Computed values

Formula  Symmetry  Theory  Result
CsCl-type ScMg  -  PBEsol  volume 22.6 A^3/atom
Cd₂Hf₃B₄  P3̄m1  r2SCAN+rVV10, for the best-conducting or the mean polarisation  Epl of the lowest plasmon mode (best-conducting or average polarization) 18.50 eV